Simulation summary

We ran HSE06 + SOC on holes in Sb3O4Cl (P2/c) and found that its peak thermoelectric power factor per relaxation time at 300 K is 15 ×10¹⁰ W/(m K² s), its peak thermoelectric power factor per relaxation time at 600 K is 27 ×10¹⁰ W/(m K² s) and its peak thermoelectric power factor per relaxation time at 900 K is 33 ×10¹⁰ W/(m K² s).
When n-type carriers in SrTiGeO₅ (P2₁/c, #14) is calculated with r2SCAN + SOC, the peak thermoelectric power factor per relaxation time at 300 K is 8.0 ×10¹⁰ W/(m K² s), the peak thermoelectric power factor per relaxation time at 600 K is 18 ×10¹⁰ W/(m K² s) and the peak thermoelectric power factor per relaxation time at 900 K is 28 ×10¹⁰ W/(m K² s).
When electrons in CsHSeO4 (P21/c) is calculated with r2SCAN + SOC, the peak thermoelectric power factor per relaxation time at 300 K is 3.1 ×10¹⁰ W/(m K² s), the peak thermoelectric power factor per relaxation time at 600 K is 8.4 ×10¹⁰ W/(m K² s) and the peak thermoelectric power factor per relaxation time at 900 K is 14 ×10¹⁰ W/(m K² s).
When n-type carriers in AgSb(PO₄)₂ (P3̄, #147) is calculated with r2SCAN + SOC, the peak thermoelectric power factor per relaxation time at 300 K is 3.0 ×10¹⁰ W/(m K² s), the peak thermoelectric power factor per relaxation time at 600 K is 8.1 ×10¹⁰ W/(m K² s) and the peak thermoelectric power factor per relaxation time at 900 K is 14 ×10¹⁰ W/(m K² s).
We ran HSE06 + SOC on holes in NaCl-type CsI and found that its peak thermoelectric power factor per relaxation time at 300 K is 22 ×10¹⁰ W/(m K² s), its peak thermoelectric power factor per relaxation time at 600 K is 38 ×10¹⁰ W/(m K² s) and its peak thermoelectric power factor per relaxation time at 900 K is 41 ×10¹⁰ W/(m K² s).
When n-type carriers in ScNbIr₂Sb₂ (Pmn2₁, #31) is calculated with r2SCAN + SOC (remark: The undoped crystal's own electrons and holes change the coefficient by 10 μV/K or more up to 10¹⁸ per cm³ at 600 K and up to 10¹⁹ at 900 K, and the second set's often at heavier doping and lower temperature too. Those values hang on the gap, and on giving electrons and holes the same relaxation time. HSE06 gives these bands a gap of 0.94 eV), the peak thermoelectric power factor per relaxation time at 300 K is 6.7 ×10¹⁰ W/(m K² s), the peak thermoelectric power factor per relaxation time at 600 K is 18 ×10¹⁰ W/(m K² s) and the peak thermoelectric power factor per relaxation time at 900 K is 29 ×10¹⁰ W/(m K² s).
We ran HSE06 + SOC on holes in AgCuAl₂Se₄ (I4̄2m, #121) and found that its peak thermoelectric power factor per relaxation time at 300 K is 11 ×10¹⁰ W/(m K² s), its peak thermoelectric power factor per relaxation time at 600 K is 36 ×10¹⁰ W/(m K² s) and its peak thermoelectric power factor per relaxation time at 900 K is 57 ×10¹⁰ W/(m K² s).
We ran r2SCAN + SOC on electrons in Zn2Si2AsP3 (C2) and found that its peak thermoelectric power factor per relaxation time at 300 K is 10 ×10¹⁰ W/(m K² s), its peak thermoelectric power factor per relaxation time at 600 K is 27 ×10¹⁰ W/(m K² s) and its peak thermoelectric power factor per relaxation time at 900 K is 52 ×10¹⁰ W/(m K² s).
We ran r2SCAN + SOC on n-type carriers in As₂Se₂S (R3̄m, #166) (remark: The undoped crystal's own electrons and holes change the coefficient by 10 μV/K or more up to 10¹⁸ per cm³ at 600 K and up to 10¹⁹ at 900 K, and the second set's often at heavier doping and lower temperature too. Those values hang on the gap, and on giving electrons and holes the same relaxation time. r2SCAN usually makes a gap too narrow. HSE06 gives these bands a gap of 0.80 eV) and found that its (PF/τ)_max (300 K, abs(S) ≥ 100 μV/K) is 9.0 ×10¹⁰ W/(m K² s) and its (PF/τ)_max (600 K, abs(S) ≥ 100 μV/K) is 30 ×10¹⁰ W/(m K² s).
When electrons in CsAuF6 (R-3) is calculated with HSE06 + SOC (remark: The electrons are so heavy that they may hop rather than move in bands, which the calculation assumes), the peak thermoelectric power factor per relaxation time at 300 K is 13 ×10¹⁰ W/(m K² s), the peak thermoelectric power factor per relaxation time at 600 K is 9.5 ×10¹⁰ W/(m K² s) and the peak thermoelectric power factor per relaxation time at 900 K is 6.8 ×10¹⁰ W/(m K² s).
We ran r2SCAN + SOC on electrons in MgAlO(PO4) (P21/c) and found that its peak thermoelectric power factor per relaxation time at 300 K is 2.9 ×10¹⁰ W/(m K² s), its peak thermoelectric power factor per relaxation time at 600 K is 8.1 ×10¹⁰ W/(m K² s) and its peak thermoelectric power factor per relaxation time at 900 K is 15 ×10¹⁰ W/(m K² s).
We ran r2SCAN + SOC on n-type carriers in BaLaAgTeS₂ (Cmcm, #63) and found that its peak thermoelectric power factor per relaxation time at 300 K is 5.5 ×10¹⁰ W/(m K² s), its peak thermoelectric power factor per relaxation time at 600 K is 14 ×10¹⁰ W/(m K² s) and its peak thermoelectric power factor per relaxation time at 900 K is 22 ×10¹⁰ W/(m K² s).